ordered ZnTe0.2Se0.8 (I-4m2), selenium-on-zinc antisite defect (Se_Zn), 4e site (0, 0, 0.19) by r2SCAN with HSE06 band edges → E_ZPL (hole capture, initial charge -2) 1.44 eV, Franck–Condon shift for hole capture at charge -2 0.39 eV, avg. phonon energy (h⁺ capture at q = -2) 16 meV, classical hole capture barrier (q = -2) 0.71 eV, emission peak energy for radiative hole capture in charge state -2 1.05 eV, emission FWHM at room temperature for hole capture in charge state -2 0.34 eV